Calculated properties

Calculations on cubic Hf3GeO8 [P-43m] with DFT (r2SCAN) yield a volume of the conventional unit cell (12 atoms) of 127.4 Å³. Calculations on zinc-blende AlP [F-43m] with GFN1-xTB (tight binding) yield a unit-cell volume (8 atoms) of 172.0 Å³. Calculations on Pt2NiAl3 [P-4m2] with LAK yield a volume of the unit cell of 100.8 Å³ and a number of formula units Z of 1. With DFT (r2SCAN), we obtain for triclinic Ca16La7ZnSb8O48 [P1] a conventional cell volume (80 atoms) of 1110 Å³. With GFN1-xTB (tight binding), we obtain for monoclinic Ga4PAs3 [Pm] a conventional cell volume of 188.8 Å³ and a number of formula units Z of 1. Calculations on tetragonal Ti2Ru2NiCuAl2 [P-4m2] with DFT (r2SCAN) yield a volume of the unit cell (8 atoms) of 107.7 Å³. With DFT-PBEsol, we obtain for tetragonal MnNi4Ge6 [I-42m] a conventional cell volume (Z = 2) of 322.7 Å³. Calculations on tetragonal Cr6MnCoSn4 [I4mm] with PET-OMat-S (machine-learned potential) yield a conventional cell volume of 356.7 Å³, a number of formula units Z of 2 and a volume per atom of 14.86 Å³. With DFT (r2SCAN), we obtain for orthorhombic MgCoNi [Imma] a unit-cell volume (12 atoms) of 157.8 Å³. Calculations on tetragonal W7Ta [P-4m2] with GFN1-xTB (tight binding) yield a unit cell volume of 138.3 Å³ and a number of formula units Z of 1. Calculations on 1T-titanium(IV) selenide [P-3m1] with PBE+D3(BJ) yield a conventional cell volume (Z = 1) of 61.51 Å³. With DFT-PBEsol, we obtain for elemental silver (Ag) a cell volume of 66.49 Å³ and a number of atoms in the cell of 4. Calculations on orthorhombic Ti6CoNi2Pd3 [Cmmm] with DFT-PBEsol yield a cell volume V of 333.8 Å³ and a number of formula units Z of 2. Calculations on ferroelectric LiNbO3 [R3c] with DFT (r2SCAN) yield a volume of the unit cell (hexagonal axes) of 317.4 Å³ and a number of formula units Z of 6. Calculations on corundum-type indium sesquioxide [R-3c] with DFT (r2SCAN) yield a unit-cell volume (hexagonal axes, 30 atoms) of 384.8 Å³ and a volume per atom of 12.83 Å³. With DFT (LDA), we obtain for tetragonal PbTaNO2 [P4/mmm] a unit cell volume (5 atoms) of 64.36 Å³. With PET-OMat-S (machine-learned potential), we obtain for orthorhombic nickel monogermanide a unit cell volume (Z = 4) of 109.1 Å³ and a volume per atom of 13.64 Å³. Calculations on hexagonal TiNb2 [P6_3/mmc] with r2SCAN+rVV10 yield a cell volume V of 220.4 Å³, a number of formula units Z of 4 and a volume per atom of 18.36 Å³. Calculations on RbPbSbBr6 [P312] with r2SCAN+rVV10 yield a unit cell volume (Z = 1) of 349.2 Å³. With r2SCAN+U, we obtain for orthorhombic Sr2Fe2O5 [Cmmm] a unit-cell volume of 233.8 Å³ and a number of formula units Z of 2. With DFT (r2SCAN), we obtain for tetragonal Mg7Au2Sn [I4/mmm] a cell volume (20 atoms) of 434.6 Å³. Calculations on tetragonal KHBr2 [I4/mcm] with hybrid DFT (HSE06) yield a cell volume of 462.0 Å³ and a number of atoms in the cell of 16. Calculations on trigonal Li3YBi2 [P-3m1] with rev-vdW-DF2 yield a conventional cell volume of 134.2 Å³, a number of atoms in the cell of 6 and a volume per atom of 22.36 Å³. Calculations on rhombohedral magnesia (MgO) [R3m] with MACE-MPA-0 (machine-learned potential) yield a unit cell volume (hexagonal axes) of 364.2 Å³, a number of atoms in the cell of 30 and a volume per atom of 12.14 Å³.